Crystal & Functional & Remark & Result \\
\hline
amorphous Si79Ti16Mg5 oxide & r2SCAN+rVV10 & a learned potential made the glass & mean Born charge (Mg) 2.07 e; mean Born charge (O) -1.71 e; mean Born charge (Si) 3.35 e; mean Born charge (Ti) 3.73 e \\
amorphous Hf64Si36 oxide & r2SCAN+rVV10 & a learned potential made the glass & mean Born charge (Hf) 4.78 e; mean Born charge (O) -2.16 e; mean Born charge (Si) 3.55 e \\
amorphous S58Ge22In14Se6 & r2SCAN+rVV10 & a learned potential made the glass & mean Born charge (Ge) 2.67 e; mean Born charge (In) 2.94 e; mean Born charge (S) -1.61 e; mean Born charge (Se) -1.35 e \\
amorphous Si71P15Al14 oxide & r2SCAN+rVV10 & a learned potential made the glass; the cells have voids & mean Born charge (Al) 2.74 e; mean Born charge (O) -1.60 e; mean Born charge (P) 3.48 e; mean Born charge (Si) 3.23 e \\
amorphous B59N41 (3.486 g/cc) & r2SCAN+rVV10 & a learned potential made the glass; the glass is under strong stress & mean Born charge (B) 1.48 e; mean Born charge (N) -2.13 e \\
amorphous HfO2-doped TeO2 (10 mol% HfO2) & r2SCAN+rVV10 & a learned potential made the glass & mean Born charge (Hf) 5.56 e; mean Born charge (O) -2.19 e; mean Born charge (Te) 4.27 e \\
amorphous Si0.75Sr0.25O0.43N0.88 & r2SCAN+rVV10 & a learned potential made the glass & mean Born charge (N) -2.33 e; mean Born charge (O) -2.00 e; mean Born charge (Si) 3.05 e; mean Born charge (Sr) 2.52 e \\
amorphous Si63Ba20B17 oxide & r2SCAN+rVV10 & a learned potential made the glass & mean Born charge (B) 2.13 e; mean Born charge (Ba) 2.59 e; mean Born charge (O) -1.69 e; mean Born charge (Si) 3.17 e \\